Computed values

GdNaPo2 [R-3m] by r2SCAN+rVV10 -> mean Bader charge (Na) 0.85 e, mean Bader charge (Gd) 1.70 e, mean Bader charge (Po) -1.27 e
AuPd [Pm-3m] by DFT (r2SCAN) -> mean Bader charge (Pd) 0.11 e, mean Bader charge (Au) -0.11 e
RhSc2Si [Amm2] by DFT (r2SCAN) -> mean Bader charge (Sc) 1.54 e, mean Bader charge (Rh) -1.77 e, mean Bader charge (Si) -1.32 e
RaBeCl4 [Pnna] by r2SCAN+rVV10 -> mean Bader charge (Ra) 1.67 e, mean Bader charge (Be) 1.73 e, mean Bader charge (Cl) -0.85 e
CoK3F6 [C2/m] by r2SCAN+U -> mean Bader charge (K) 0.90 e, mean Bader charge (Co) 1.99 e, mean Bader charge (F) -0.78 e
CrTlK2Br6 [P21/c] by r2SCAN+U+rVV10 -> mean Bader charge (K) 0.86 e, mean Bader charge (Tl) 0.68 e, mean Bader charge (Cr) 1.50 e, mean Bader charge (Br) -0.65 e
Au3Cu4Pd2 [C2/m] by DFT (r2SCAN) -> mean Bader charge (Pd) -0.16 e, mean Bader charge (Cu) 0.33 e, mean Bader charge (Au) -0.33 e
NaMo2O2(PO4)(P2O7) [P21/c] by r2SCAN+U -> mean Bader charge (Na) 0.91 e, mean Bader charge (Mo) 2.72 e, mean Bader charge (P) 3.90 e, mean Bader charge (O) -1.39 e
C22H22N4 [P-1] by r2SCAN+rVV10 -> mean Bader charge (C) 0.17 e, mean Bader charge (H) 0.06 e, mean Bader charge (N) -1.25 e
AlCo3Y3 [Cmcm] by DFT (r2SCAN) -> mean Bader charge (Y) 1.47 e, mean Bader charge (Co) -1.64 e, mean Bader charge (Al) 0.51 e
Y2CO [C2/c] by DFT (r2SCAN) -> mean Bader charge (Y) 1.89 e, mean Bader charge (C) -2.26 e, mean Bader charge (O) -1.53 e
Ce2CdN2Te2 [P42/nmc] by DFT (r2SCAN) -> mean Bader charge (Ce) 1.98 e, mean Bader charge (Cd) 0.60 e, mean Bader charge (N) -1.44 e, mean Bader charge (Te) -0.85 e